LuZrRhZn (P4/nmm, No. 129)
functional: r2SCAN
unit cell volume (Z = 2): 153.2 Å³

In3ScN4 (P3m1)
functional: r2SCAN
unit cell volume (8 atoms): 122.2 Å³

SnHfO4 (Cmmm, No. 65)
functional: PET-OMat-S+D3(BJ) (machine-learned potential)
unit cell volume (Z = 2): 150.0 Å³

Cd2WNbN4 (P-6m2, No. 187)
functional: MS-B86bl
unit cell volume: 94.44 Å³
number of formula units Z: 1

B4NPSb2 (R3m, No. 160)
functional: PET-MAD-S 1.6 (machine-learned potential)
unit cell volume (hexagonal axes): 328.0 Å³
number of atoms in the cell: 24

Hf2ZrSnO8 (Pmm2)
functional: MACE-MPA-0 (machine-learned potential)
unit cell volume (12 atoms): 138.0 Å³

CuHg2GaTeSe2S (P1)
functional: r2SCAN
unit cell volume (8 atoms): 207.4 Å³

Sr2GeO4 (strontium orthogermanate) (Pnma, No. 62)
functional: r2SCAN
unit cell volume: 417.2 Å³
number of atoms in the cell: 28

KTiTe2 (P-6m2)
functional: r2SCAN
unit cell volume (4 atoms): 118.4 Å³

Be (beryllium) (P6_3/mmc, No. 194)
functional: PBE
unit cell volume (2 atoms): 15.74 Å³

WOCl4 (tungsten(VI) oxytetrachloride) (I4, No. 79)
functional: PBEsol
unit cell volume (Z = 2): 302.3 Å³
volume per atom: 25.19 Å³

Fr6I2Cl3 (C2/m)
functional: r²SCAN+rVV10
unit cell volume (Z = 2): 1214 Å³